First-principles data

compound & symmetry & system & functional & remark & result \\
\hline
Ti3Ni & Cmcm & (001) surface, 6.1 Å film & HSE & - & calculated VBM–CBM gap 0.00 eV \\
Ba$_4$BiSbO & I4mm & - & r2SCAN+rVV10 and r2SCAN & - & highest electromechanical coupling k² in the thickness-shear mode 1.6 %; maximum e$_{31}$,f 0.25 C/m2; largest energy harvesting figure of merit e$_{31}$,f²/ε 0.38 GPa \\
BaO (100) deposited on La$_2$TiO$_5$ (100) & - & - & r2SCAN+rVV10 with HSE06 band edges & - & valence band offset E$_v$(BaO) − E$_v$(La$_2$TiO$_5$) 0.691 eV; conduction band offset E$_c$(BaO) − E$_c$(La$_2$TiO$_5$) -1.18 eV \\
Ba3CaNb2O9 & P-3m1 & - & r²SCAN & - & energy above the convex hull 0.0 meV atom⁻¹; energy of cohesion 6.36 eV per atom; ρ$_{calc}$ 5.87 g cm⁻³ \\
Rh$_{10}$SnGe$_5$ & Pm & - & PET-OMat-S (machine-learned potential) & - & average volume per atom 14.8 Å3/atom \\
Ti$_3$MoCo$_2$ & P4/mmm & - & r²SCAN & - & log-log slope of magnetic moment versus volume 2.38 \\
ScAuGe & F$\bar{4}$3m & temperature: 600 K & r²SCAN & - & phonon thermal conductivity (κ$_{ph}$) 6.5 W/mK; κ$_L$ (isotopically pure) 6.5 W/mK; κ$_{ph}$ with boundary scattering for 100 nm grains 3.3 W/mK; phonon thermal diffusivity D$_{ph}$ 3.2 mm²/s; C$_V$/V 2.02 MJ/(m³ K); C$_v$-weighted anharmonic phonon linewidth as % of frequency 2.1 \\
Sr$_2$InTiS$_5$ & Cmc2$_1$ & - & r2SCAN and HSE06 & - & total (electronic + ionic) dielectric constant 14.9 \\
Cs$_2$NaNF$_6$ & Fm$\bar{3}$m & - & CAM-B3LYP & - & calculated VBM–CBM gap 7.15 eV \\
RuCu$_3$Al$_5$ & I$\bar{4}$m2 & +2.4% [100] uniaxial strain & HSE & - & calculated VBM–CBM gap 0.00 eV \\
Be$_5$Te$_3$Se$_2$ & C2 & elements: metals & r²SCAN & another defect is cheaper & minimum anti-site pair energy 8.69 eV \\
Dy$_{15}$SbO$_{24}$ & R3 & - & r²SCAN & - & shear modulus 63 GPa; elastic modulus 165 GPa \\
Re gate on amorphous HfO$_2$ & - & - & r2SCAN with HSE06 band edges & a learned potential made the glass; doubtful & hole barrier height 3.72 eV \\
VCrIr$_3$ & P$\bar{1}$ & - & r²SCAN & - & formation energy -0.35 eV per atom \\
half-Heusler yttrium palladium bismuthide & F$\bar{4}$3m & - & r²SCAN & - & mean atoms-in-molecules (AIM) charge on Y 1.72 e; mean atoms-in-molecules (AIM) charge on Pd -1.11 e; mean atoms-in-molecules (AIM) charge on Bi -0.62 e \\
Na4IrO5 & I4 & - & r2SCAN shifted to the HSE06 gap & - & n(E ⊥ c) at 589 nm 2.67; refractive index for 589 nm light polarised parallel to the c-axis 2.11 \\
AgHg2AlS4 & I-42m & - & r2SCAN + spin-orbit coupling & The undoped crystal's own electrons and holes change the coefficient by 10 μV/K or more up to 10¹⁹ per cm³ at 900 K, and the second set's often at heavier doping and lower temperature too. Those values, of which some even have their sign reversed, hang on the gap, and on giving electrons and holes the same relaxation time. r2SCAN usually makes a gap too narrow. HSE06 gives these bands a gap of 1.55 eV & σ/τ (undoped, 600 K) 0.0031 ×10¹⁸ per Ω m s; σ/τ (undoped, 900 K) 0.080 ×10¹⁸ per Ω m s \\
La$_9$In$_2$Sn & P4/mmm & - & r²SCAN & metallic, and in good metals electrons carry most of the heat & B/G ratio 1.60; speed of longitudinal sound waves 3.20 km s⁻¹; shear sound velocity 1.87 km s⁻¹; Debye-averaged speed of sound 2.07 km s⁻¹; Θ$_D$ 193 K; κ$_{min}$ 0.38 W/mK \\
TiNbSbO$_6$ & P$\bar{1}$ & - & r²SCAN & - & electric field gradient V$_{zz}$ at Ti -1.98 ×10²¹ V/m²; η of the EFG at Ti 0.45; unsigned quadrupole coupling constant (QCC) of Ti 11.8 MHz; position of the highest-frequency peak in the titanium NQR spectrum 2.48 MHz; electric field gradient V$_{zz}$ at Nb -5.00 ×10²¹ V/m²; η of the EFG at Nb 0.68 \\
sapphire (alumina) & - & F-on-O substitution complexed with a La-on-Al substitution ($\mathrm{F_{O}}$–$\mathrm{La_{Al}}$) & r²SCAN & some electrons of F_O–La_Al(-2) may be the host's own & double acceptor level (-1/-2) above E$_v$ 6.60 eV \\
Y4PdGa12 & Im-3m & - & r²SCAN & - & ρ(300 K) 27.0 uOhm cm \\
Ba$_2$MnSi$_2$O$_7$ & P4$_2$/mnm & - & r2SCAN+U & - & per-atom electron population of the occupied O(2p) states 5.3; centre of gravity of the occupied O 2p states with respect to the top of the valence band -3.16 eV \\
Sc$_3$Mo$_2$Si$_3$ & P6$_3$/mcm & - & r²SCAN & - & bare conduction-electron plasma energy E$_p$ 2.19 eV; lowest principal unscreened plasma frequency 1.97 eV; ħω of the lowest plasmon 17.86 eV; solar absorptance of an opaque sample 45 %; T$_{lum}$ (film thickness 10 nm) 23 %; hyperbolic spectral bandwidth Δ(ħω) 0.00 eV \\
glassy Se$_{87}$As$_8$S$_5$ & - & - & r2SCAN+rVV10 & a learned potential made the glass; this method failed its lab check; its conductivities tend to be low & thermal conductivity (Allen-Feldman, 100 K) 0.125 W/mK; thermal conductivity (Allen-Feldman, 150 K) 0.131 W/mK; thermal conductivity (Allen-Feldman, 200 K) 0.133 W/mK; thermal conductivity (Allen-Feldman, 250 K) 0.134 W/mK; thermal conductivity (Allen-Feldman, 400 K) 0.136 W/mK; thermal conductivity (Allen-Feldman, 500 K) 0.136 W/mK \\
CoGe(BO$_3$)$_2$ & R$\bar{3}$ & temperature: 300 K & r2SCAN+U & - & median heat-carrier MFP 49 nm; median phonon group velocity (heat-carrying modes) 4.5 km s⁻¹; median phonon lifetime (heat-carrying modes) 11 ps \\
Cu$_9$Au$_5$ & C2/m & (100) slab & r²SCAN & - & E$_{surf}$ 1.30 J/m² \\
La2Cu3Ge & Fmmm & - & r²SCAN & - & ω$_p$ 2.84 eV; root mean square (RMS) electron velocity on the Fermi surface 3.31 ×10⁵ m/s; interconnect figure of merit ρλ 22.7 ×10⁻¹⁶ Ω m²; lowest free-carrier plasma energy 2.43 eV; maximum plasma energy ħω_p 3.30 eV; resistivity scaling figure of merit ρλ for the best axis 18.6 ×10⁻¹⁶ Ω m² \\
Ga$_7$P$_2$As$_3$Sb$_2$ & Cm & - & r2SCAN-L & - & electron band mass 0.05 mₑ \\
Tl$_3$Y$_3$HfS$_8$ & R$\bar{3}$m & - & r2SCAN+rVV10 shifted to the HSE06 gap & - & calculated absorption onset energy minus bandgap 1.02 eV; threshold energy for direct absorption of 10 per micrometer 3.29 eV; direct contribution to the absorption coefficient at 589 nm 0.020 per μm; ideal solar cell efficiency η (thickness L = 0.5 μm, direct absorption) 5.6 % \\
thorium nitride bromide & P4/nmm & (001) biaxial strain, ε = -1% & r²SCAN & - & wavenumber of the lowest-lying optical phonon at the Brillouin zone centre (negative if imaginary) 71.29 cm^-1 \\
SrLaZn$_{10}$ & Pmmm & (001) slab, terminated by SrZn over Zn & r²SCAN & - & WF 2.59 eV \\
InGaAl2O6 & C2/c & - & GW (G0W0@r2SCAN) & - & calculated VBM–CBM gap 4.54 eV \\